DFT results

- Al2Cu (I4/mmm, #139): N12-SX (remark: doubtful: it includes the strain energy of another functional's geometry) energy relative to the I4/mcm phase 46.09 meV atom⁻¹